First-principles data

ZnBeO2 in P-4m2 by DFT-r2SCAN -> net moment 0.00 μB/atom
InAl₄S₇ in Pmn2₁ by DFT-r2SCAN -> net moment 0.00 μB/atom
Sr2Y2CP2 in R-3m by DFT-r2SCAN -> net moment 0.00 μB/atom
Ta₆VFe₅ in Cmmm by DFT-r2SCAN -> net moment 0.42 μB/atom
In₇Ga₈Al₁₆MoO₄₈ in C2 by DFT-r2SCAN (remark: the magnetic order is undecided) -> net moment 0.04 μB/atom
RuCo₂Ga in Fm3̄m, lattice fixed to that of FeCo₂Ga by r²SCAN+SOC -> net moment 1.16 μB/atom
CaGdPTe in R3m by HSE06+SOC -> net moment 1.74 μB/atom
MnFe2Co in I4/mmm by DFT-r2SCAN (remark: doubtful: it relaxed to a cell whose proportions differ from the given one's by over 8%) -> net moment 2.70 μB/atom